r²SCAN run on orthorhombic RhPtCuS4 [#74], at 300 K finished: cubic-to-harmonic force ratio in percent at classical thermal displacements = 14, 100 × τ_4ph⁻¹/τ_total⁻¹ for heat-carrying modes = 12, Wigner coherence term as a percentage of total κL = 1
r²SCAN run on TlUTeO6 [Imma] finished: zz component of the Tl electric-field-gradient tensor in its principal axis system = -9.51 ×10²¹ V/m², η of the EFG at Tl = 0.39, zz component of the Te electric-field-gradient tensor in its principal axis system = 13.7 ×10²¹ V/m², η of the EFG at Te = 0.17